First-principles data

| Compound | Symmetry | Case | Theory | Remark | Energy of the cheapest swap of two unlike atoms [eV] |
|---|---|---|---|---|---|
| RaAg2GeS4 | I222 | elements: metals | r²SCAN+rVV10 | another defect is cheaper | 1.44 |
| CsCl-type zirconium cobalt | - | elements: metals | r2SCAN | - | 3.12 |